DFT results

rigid-ion Morse (force field) gives tetragonal strontium calcium oxide SrCaO₂ (I4₁/amd, #141) a volume of the unit cell (16 atoms) of 244.7 Å³. PBE+D3(BJ) gives hexagonal tungsten rhenium selenide WReSe₄ (P-6m2, #187) a volume of the conventional unit cell (Z = 1) of 117.8 Å³ and a volume per atom of 19.63 Å³. DFT (r2SCAN) gives orthorhombic lithium cobalt vanadium oxide LiCoVO₄ (Imma, #74) a volume of the unit cell of 277.5 Å³ and a number of atoms in the cell of 28. DFT (PBEsol) gives Mg3Pt4Ga (P4/mmm) a unit-cell volume (8 atoms) of 121.5 Å³. DFT (PBEsol) gives TiVCN (R3m) a volume of the conventional unit cell (hexagonal axes, Z = 3) of 108.9 Å³. PET-MAD-S 1.6 (machine-learned potential) gives Li2La4Pd3Pt3 (I4/mmm) a unit-cell volume (Z = 2) of 501.3 Å³. DFT (r2SCAN) predicts that monoclinic uranium tantalum carbide UTa₄C₅ (C2/m, #12) has a unit-cell volume (Z = 2) of 237.0 Å³. r2SCAN+rVV10 gives K4CeAc3S8 (R-3m) a conventional cell volume (hexagonal axes) of 1440 Å³, a number of formula units Z of 3 and a volume per atom of 30.01 Å³. DFT (r2SCAN) gives Ni3Si (Fm-3m) a unit cell volume of 167.6 Å³ and a number of formula units Z of 4. DFT (r2SCAN) gives rhombohedral manganese cobalt iridium boride Mn₂Co₈Ir₁₀B (R-3m, #166) a conventional cell volume (hexagonal axes) of 812.7 Å³ and a number of formula units Z of 3. DFT (r2SCAN) gives orthorhombic SrEuO(BO₃) (Pnma, #62) a unit cell volume of 398.7 Å³ and a number of atoms in the cell of 28. rVV10 predicts that monoclinic niobium vanadium sulfide Nb₂VS₆ (Cm, #8) has a volume of the unit cell (Z = 2) of 350.2 Å³. SevenNet-l3i5+D3(BJ) (machine-learned potential) gives orthorhombic sodium lithium cadmium bromide NaLi₅CdBr₈ (Immm, #71) a unit-cell volume (Z = 2) of 674.1 Å³ and a volume per atom of 22.47 Å³. MACE-MPA-0 (machine-learned potential) predicts that hexagonal Cs₂Zn₃N₂Se (P6/mmm, #191) has a unit cell volume (8 atoms) of 239.0 Å³. DFT (PBEsol) predicts that fluorite EuF₂ has a unit cell volume (12 atoms) of 190.1 Å³. HSE06+D3(BJ) predicts that trigonal HfZr₃SSe₇ (P3m1, #156) has a cell volume (12 atoms) of 280.2 Å³. DFT (PBEsol) gives orthorhombic Ti-Cr compound Ti₅Cr (Cmmm, #65) a unit cell volume (Z = 2) of 187.2 Å³. MACE-MPA-0 (machine-learned potential) predicts that CoGa2 (P4/mmm) has a conventional cell volume of 44.34 Å³ and a number of formula units Z of 1. DFT (r2SCAN) gives TiO₂(B) a cell volume of 285.4 Å³ and a number of formula units Z of 8. DFT (r2SCAN) gives tetragonal Nb-Cu compound NbCu (P4/mmm, #123) a volume of the conventional unit cell of 29.55 Å³ and a number of atoms in the cell of 2. DFT (r2SCAN) predicts that hexagonal cobalt niobium sulfide CoNb₄S₈ (P6₃/mmc, #194) has a unit-cell volume (26 atoms) of 464.6 Å³. DFT (r2SCAN) predicts that monoclinic magnesium mercury selenide MgHgSe₂ (C2/c, #15) (remark: doubtful: it relaxed to a cell whose proportions differ from the given one's by over 8%) has a cell volume (16 atoms) of 421.2 Å³. DFT (r2SCAN) predicts that tetragonal copper cadmium aluminum selenide CuCd₂AlSe₄ (I-42m, #121) has a cell volume of 400.3 Å³ and a number of atoms in the cell of 16. PET-OMat-S (machine-learned potential) predicts that hexagonal barium gold copper phosphide Ba₂AuCuP₂ (P-6m2, #187) has a unit cell volume (6 atoms) of 151.4 Å³.